Simulation summary

Na2H4TeO6 [C2/c, monoclinic]; r2SCAN+rVV10; in-plane electron effective mass 0.55 m₀; n-type DOS effective mass 0.53 m₀; N_C (300 K) 9.8e+18 per cm³; splitting between the lowest and second-lowest conduction bands 1.39 eV; effective mass of holes 28 m₀; hole eff. mass (in-plane) 32 m₀
chalcopyrite SnCdAs2, point defect As_{Sn}, in the growth that favours it most; r2SCAN+rVV10 with HSE06 band edges; defect formation energy at mid-gap 0.64 eV
BaCu2TiTe4 [P3121]; DFT-r2SCAN; calculated E_g 0.95 eV
C21H15FO2 [P21]; r2SCAN+rVV10; enthalpy of formation -0.13 eV per atom
Pd3PtSr2 [R-3m, rhombohedral]; MACE-MPA-0 (machine-learned potential); lowest zone-centre optic mode frequency (negative when imaginary) 78.67 1/cm
MgAg2SiSe3S [Cm, monoclinic], point defect Ni_{Mg}; r2SCAN with HSE06 band edges; N_unpaired (q = 0) 2; N_unpaired (q = -1) 1
CuCeSrS4 [P21/m, monoclinic]; DFT-r2SCAN; cerium site moment 0.23 Bohr magnetons
Ag2ZnSnS4 [I-4], S vacancy; DFT-HSE06 (remark: further charges may be stable); charge-state transition level (0/2+) referenced to the VBM 0.36 eV; charge-state transition level (0/2+) under the CBM 1.28 eV
GaMoRu2 [Fm-3m, cubic], double counting: fixed, bands: r2scan, kelvin: 600; r2SCAN+DMFT at 600 K with a fixed double counting, paramagnetic; paramagnetic DMFT band gap 0.0 eV; correlation-induced mass enhancement calculated with DMFT 1.26; electronic specific heat coefficient γ per formula unit from dynamical mean-field theory 13.4 mJ/(mol K²); instantaneous local moment from dynamical mean-field theory 1.787 Bohr magnetons
ZnMn7N2 [P4/mmm, tetragonal], (101) facet, terminated by Mn (out of Mn2N), with 2 Mn beneath and, on the other side, terminated by MnN (out of Mn2N), with MnZn, Mn2N and 2 Mn beneath; DFT-r2SCAN; average surface energy of the two slab faces 1.74 J m⁻²; tensile surface stress averaged over both faces and all in-plane directions 1.3 N/m
La5Si3/ZnO(0001) Schottky contact; DFT-r2SCAN; interface energy -4.06 J m⁻²
Ni15MoSi24 [P3m1, trigonal], dilute-limit Mo incorporation; DFT-r2SCAN; dopant solution energy 1.60 eV; dissolution energy per dopant atom at saturation 2.81 eV; solute misfit volume ΔV 10.0 Å³; dopant–vacancy binding energy 0.48 eV
ZnS [P3m1], at 300 K; DFT-r2SCAN; lattice heat conductivity 32 W/mK; κ_lat without phonon-isotope scattering 35 W/mK; κ_ph with boundary scattering for 100 nm grains 9.8 W/mK; lattice contribution to the thermal diffusivity 17 mm²/s; volumetric heat capacity at constant volume 1.91 MJ/(m³ K); anharmonic linewidth/frequency (heat-capacity-weighted, %) 1.8; vs expt.: ZnS (phase not stated): thermal conductivity 0.26 W/(cm K) (300 K)
SnRhS4 [C2/m, monoclinic]; r2SCAN+rVV10; N(E_F) including spin-orbit coupling 0.65 per eV per atom
RuTiSrBaO6 [F-43m, cubic]; DFT-r2SCAN; unit-cell edge length a 7.916 Å; density 6.292 g cm⁻³; mean nearest-neighbour distance 2.136 Å; shortest bond length from Ti to its first coordination sphere 1.968 Å; longest Ti–neighbour distance in the first coordination sphere 1.968 Å
ordered YHf0.5Ti1.5Ir2 [C222, orthorhombic], -1.6% uniaxial strain along [100]; DFT-r2SCAN; near-Fermi-level density of states (DOS, window half-width ≈ 0.2 eV) 0.955 states/eV per atom; elastic strain energy 2.355 meV atom⁻¹; uniaxial stress σ (positive in tension) -2.176 GPa